Crystal, Space group, Case, Functional, Result
ScNpO₆H₂, P1̄, -, r2SCAN shifted to the HSE06 gap, refractive index at 589 nm for light polarized at 56° to b 1.88; refractive index at 589 nm in a direction 23° from the a axis 2.20; principal index of refraction at λ = 589 nm with vibration direction 13° from c 2.22
ZnS₂O₆F₂, P3̄, -, r2SCAN+rVV10, Pugh's ratio B/G 1.31; longitudinal sound velocity 3.99 km/s; transverse sound velocity 2.45 km/s; average speed of sound 2.71 km/s; Debye temperature 344 K; minimum lattice thermal conductivity κ_min 0.90 W/m·K
Ba₄AuO (barium gold oxide), P2₁/m, -, DFT (r2SCAN), bulk modulus B0 15 GPa
chalcopyrite Ga₂AsP, I4̄2d, -, DFT (r2SCAN), G 53 GPa; elastic modulus 130 GPa
intermetallic Ag₂InAl, Pmm2, -, DFT (r2SCAN), plasma energy 7.22 eV; rms band velocity at the Fermi level 11.8 ×10⁵ m/s; ρ·λ 11.8 ×10⁻¹⁶ Ω m²; lowest plasma frequency ωp 6.28 eV; maximum plasma energy ħω_p 7.67 eV; ρ0λ along the best axis 10.6 ×10⁻¹⁶ Ω m²
Ho5Ge3C, P63/mcm, "(10-11) surface, ending in C over Ho", DFT (r2SCAN), E_vac − EF 2.61 eV
intermetallic TiTaMnNi, F4̄3m, (001) in-plane biaxial strain of -0.5%, PET-MAD-S 1.6 (machine-learned potential), frequency of the lowest Γ-point optical mode (negative values denote imaginary frequencies) 76.66 cm-1
Ga₂AtBr, C2/m, -, r2SCAN shifted to the HSE06 gap + spin-orbit coupling, refractive index n (λ → ∞) 2.79; ε∞ 7.77; refractive index at 589 nm 2.53; double refraction at long wavelengths 0.929; 589 nm birefringence 0.268; direct optical absorption onset E_onset at 1 μm⁻¹ 0.97 eV
Bi₃In₅S₁₂ (bismuth indium sulfide), C2/m, "(100) surface plane, S termination above S and In, from the bulk band edges", hybrid DFT (HSE06), surface electron affinity (EA) 4.73 eV
Tl₂Pm₂US₆ (thallium promethium uranium sulfide), C2/m, -, r2SCAN+rVV10, effective mass of electrons 5.80 m0
Sr₂PtAs₂ (strontium platinum arsenide), C2/m, -, r2SCAN+rVV10, bulk modulus B0 61 GPa
ScZr₂N₂ (scandium zirconium nitride), Immm, -, DFT (r2SCAN), stiffness coefficient c44 98.1 GPa; stiffness coefficient c55 53.3 GPa; stiffness coefficient c66 126 GPa